Q: What does DFT (r2SCAN) give for monoclinic Na3Mn2BiO6 [C2]?
A: The cell volume V (Z = 2) is 292.7 Å³.

Q: What does hybrid DFT (HSE06) give for tetragonal BaSrCa2Sb2 [I4mm]?
A: The cell volume V (12 atoms) is 436.2 Å³.